{"formula": "LaRhS3", "sg": "Pnma, no. 62", "xc": "DFT (r2SCAN)", "highest polar longitudinal frequency [cm-1]": 346}
{"formula": "PdAl6", "sg": "Cmcm", "xc": "DFT (r2SCAN)", "nearest neighbours (Pd–Al) [Å]": 2.55}